Computed values

Q: What does r²SCAN give for TiIrZn₂ in Pmmn, #59?
A: The unscreened Drude plasma frequency ħω_p is 3.78 eV, the minimum unscreened plasma energy over polarizations is 2.96 eV, the position of the lowest plasmon resonance is 16.13 eV, the plasmonic quality factor −ε_1/ε_2 at 633 nm is 0.00, the solar-weighted absorptance of an optically thick sample is 45 % and the visible light transmission (VLT) through a 10 nm film is 21 %.

Task: estimate the r²SCAN result for half-Heusler FeZrTe.
Answer: max. thickness-shear k² 1.5 %, largest effective e_31 of a substrate-clamped film 0.72 C m⁻² and maximum harvesting FOM (e_31,f)²/(ε_0ε_r) 1.7 GPa

Q: What does HSE06 give for Na2BaBiH in P4/mmm?
A: The calculated lowest direct bandgap is 1.17 eV and the calculated energy gap including spin-orbit interaction is 0.00 eV.

Q: What does r²SCAN give for BaIr₂Si₂ in P2₁/c, #14?
A: The second-order elastic constant C11 is 205 GPa, the second-order elastic constant C12 is 109 GPa, the second-order elastic constant C13 is 93.7 GPa, the second-order elastic constant C22 is 154 GPa, the second-order elastic constant C23 is 109 GPa and the second-order elastic constant C33 is 185 GPa.

Task: estimate the r2SCAN + SOC result for Sr2ScAlSe5 in Cmc21.
Answer: intrinsic electron or hole concentration at 900 K 1.7e+15 cm^-3

Task: estimate the HSE06 result for KNa₂Sn₂Br₇ in Imm2, #44.
Answer: calculated bandgap energy 1.52 eV

Q: What does r2SCAN+rVV10 give for Tb3SiBr3 in I4132?
A: The real permittivity ε′ at 633 nm is 2.0 and the Im(ε) at 633 nm is 5.4.

Task: estimate the r2SCAN+rVV10 and HSE06 result for AgRuF₇ in P2₁/c, #14.
Answer: ω_LO,max 729 cm⁻¹

Task: estimate the MEAM (force field) result for fluorite-type PtAl₂ in Fm-3m, #225 (-2.4% uniaxial deformation along [111]) (remark: without LO-TO splitting).
Answer: top zone-centre optical mode 420 cm⁻¹

Q: What does HSE06 give for a defect pair of a Mg-for-Hf substitution and a Sn-for-Hf substitution (MgHf–SnHf) in monoclinic HfO₂ (remark: the host may rearrange around Mg_Hf–Sn_Hf(+2))?
A: The total spin moment for q = +2 is 2 μ_B.

Task: estimate the r²SCAN result for SrLa₂Hg₃ in P4/mmm, #123 (strained +1.5% in shear between [100] and [001]).
Answer: calculated bandgap energy 0.00 eV

As measured, LuAgTe2 (trigonal, CuScS2 type, P3m1) has a density of 8.06 g/cm³ (X-ray).
Task: estimate the r2SCAN+rVV10 result for LuAgTe₂ in P-3m1, #164.
Answer: energy above the ground-state hull 8 meV/atom, energy of cohesion 4.18 eV/atom, ρ 8.14 g/cm^3 and ΔH_f (incl. SOC) -0.980 eV/atom

Q: What does HSE06+BSE give for Li₂InCl₃ in Immm, #71?
A: The exciton binding energy (lowest direct state) is 0.592 eV, the energy of the lowest optically active exciton is 3.322 eV and the 589 nm refractive index with excitonic contributions included is 2.220.

Task: estimate the r²SCAN result for CaIrGaAl3 in Pmma.
Answer: reflectivity at 450 nm 57 %, reflectivity at 550 nm 55 %, reflectivity at 633 nm 53 % and reflectivity at 650 nm 51 %

Task: estimate the r2SCAN+rVV10 result for C₁₂H₁₂F₄O₈Zn in P-1, #2.
Answer: nearest-neighbour H–O distance 0.99 Å, nearest-neighbour H–C distance 1.09 Å, nearest-neighbour C–O distance 1.24 Å, nearest-neighbour C–F distance 1.33 Å, shortest C–C distance 1.38 Å and nearest-neighbour Zn–O distance 2.08 Å

Q: What does r2SCAN+U+rVV10 give for C₆H₁₂K₂MnN₈O₁₆ in P-1, #2?
A: The calculated bandgap energy is 1.39 eV.